{"formula": "monoclinic ZrMoO5", "sg": "Pm, monoclinic", "xc": "DFT-PBEsol", "conventional cell volume (Z = 1) [Å³]": 94.75}
{"formula": "LuScV2O8", "sg": "I-4m2", "xc": "DFT-HSE06", "unit cell volume (Z = 2) [Å³]": 293.8}